Computed values

[r²SCAN+rVV10] rhombohedral AlF3(0001) with a hexagonal Ta3AlC2(0001) overlayer (remark: this method failed a lab check: work of separation): work of separation per unit area = 2.05 J/m²
[r2SCAN meta-GGA] Ca4Ni2RhC5 (C2/m, monoclinic): shear modulus = 31 GPa, Young modulus = 83 GPa
[r2SCAN meta-GGA] SrGeS2 (Pm, monoclinic) (remark: signs depend on the cell's orientation): second-harmonic generation coefficient d12 = -226 pm/V, second-harmonic generation coefficient d11 = -53.6 pm/V, second-harmonic generation coefficient d32 = -43.4 pm/V, second-harmonic generation coefficient d33 = 29.6 pm/V, second-harmonic generation coefficient d31 = -14.7 pm/V, second-harmonic generation coefficient d13 = 14.0 pm/V
[r²SCAN+rVV10] rhombohedral AlF3(10-14) with a cubic ZrN(100) overlayer (remark: this method failed a lab check: work of separation): work of separation per unit area = 1.03 J/m²